DFT results

Q: What does SCAN give for ScMoN3 (Ama2) (remark: doubtful: it includes the strain energy of another functional's geometry)?
A: The energy of formation is -1.01 eV per atom.

Q: What does DFT-r2SCAN give for NbGa26As27 (F-43m, no. 216)?
A: The largest atomic moment is 1.09 μB, the magnetisation is 0.00 T and the lead of parallel spins over the best other order is -7 meV per magnetic atom.

Q: What does DFT-r2SCAN give for PaCu4Al2 (I4/mmm, no. 139)?
A: The reflectance (450 nm) is 49 %, the reflectance (550 nm) is 58 %, the reflectance (633 nm) is 58 % and the reflectance (650 nm) is 58 %.

Q: What does r²SCAN+rVV10 give for a-Si0.75Y0.25O1.875 (remark: a learned potential made the glass)?
A: The electronic dielectric constant is 2.58 and the static dielectric constant is 7.21.